At the r2SCAN level, tetragonal Ti$_{2}$Pt$_{2}$InSb (space group I$\bar{4}$2d, tetragonal) shows a position of the strongest Raman peak of 213 cm⁻¹, an area percentage of the strongest Raman peak of 56, a scattering efficiency of the strongest Raman-active phonon of 7800 ×10⁻⁹ per cm per sr, a Raman scattering efficiency integrated over the whole spectrum of 14000 ×10⁻⁹ per cm per sr and an orientationally averaged clamped-ion permittivity of 19.15.

According to HSE06+SOC, p-type conduction in monoclinic HgCd$_{2}$S$_{3}$ (space group Cc, monoclinic) has a Seebeck coefficient S at T = 900 K and doping concentration 1e+18 cm⁻³ of 722 μV K⁻¹, a Seebeck coefficient S at T = 900 K and doping concentration 1e+19 cm⁻³ of 524 μV K⁻¹, a Seebeck coefficient S at T = 900 K and doping concentration 1e+20 cm⁻³ of 328 μV K⁻¹ and a Seebeck coefficient S at T = 900 K and doping concentration 1e+21 cm⁻³ of 144 μV K⁻¹.

At the r²SCAN+rVV10 level, I$\bar{4}$2d CuAlS$_{2}$(110) grown on F$\bar{4}$3m GaSb(110) shows an interface separation energy of 0.501 J/m², a minimum interfacial distance of 2.38 angstrom and a potential step due to the interface dipole of 0.535 eV.

According to r²SCAN+rVV10, MgCdSn2P4 (space group I-4) has a shear modulus of 30 GPa and a Young modulus of 78 GPa.

According to r²SCAN+rVV10, AgCuScSe3 (space group Cmcm) has a formation enthalpy of -0.82 eV per atom.

According to PBEsol, hexagonal CaAuAl (space group P$\bar{6}$2m, hexagonal) has a lowest optical phonon frequency at Γ (imaginary shown as negative) of 64.18 cm⁻¹, a phonon-limited basal-plane resistivity at 300 K of 19.88 uOhm cm, a ρ$_{ph}$(300 K) along c of 19.06 uOhm cm, an electron-phonon interaction constant lambda of 0.344 and an electronic MFP λ$_{e}$ (T = 300 K) of 8.418 nm.

At the r²SCAN+U level, rhombohedral NiPt(BO$_{3}$)$_{2}$ (space group R$\bar{3}$, rhombohedral) shows a ⟨q$_{Bader}$⟩(Ni) of 1.43 e, a ⟨q$_{Bader}$⟩(Pt) of 1.73 e, a ⟨q$_{Bader}$⟩(B) of 2.42 e and a ⟨q$_{Bader}$⟩(O) of -1.33 e.

At the r²SCAN+rVV10 shifted to the HSE06 gap level, triclinic C$_{5}$H$_{9}$N$_{9}$O$_{2}$S (space group P$\bar{1}$, triclinic) shows an E$_{onset}$ (direct absorption, α = 1/μm) of 4.03 eV, a calculated absorption onset relative to the band gap of 0.34 eV, an E$_{onset}$ (direct absorption, α = 10/μm) of 4.16 eV, a direct absorption coefficient at 589 nm of 0.00 per μm and a maximum theoretical PV efficiency for a 0.5-micrometer-thick absorber (direct absorption only) of 0.0 %.

According to r2SCAN, orthorhombic MgB$_{2}$C$_{2}$ (space group Cmce, orthorhombic) has a single-crystal elastic constant C11 of 604 GPa, a single-crystal elastic constant C12 of 73.5 GPa, a single-crystal elastic constant C13 of 29.6 GPa, a single-crystal elastic constant C22 of 595 GPa, a single-crystal elastic constant C23 of 31.9 GPa and a single-crystal elastic constant C33 of 211 GPa.

At the r2SCAN level, La2CoNi2 (space group Immm) shows a magnetization M of 0.00 μ_B/atom.

At the HSE06 level, orthorhombic Cs$_{2}$HgPb (space group Cmcm, orthorhombic) shows a calculated E$_{gap}$ of 0.71 eV.

According to r²SCAN+U and HSE06, tetragonal dysprosium chromate (space group I4$_{1}$22, tetragonal) has a single-crystal elastic constant C11 of 243 GPa, a single-crystal elastic constant C12 of 63.8 GPa, a single-crystal elastic constant C13 of 93.6 GPa, a single-crystal elastic constant C33 of 330 GPa, a single-crystal elastic constant C44 of 51.6 GPa and a single-crystal elastic constant C66 of 17.2 GPa.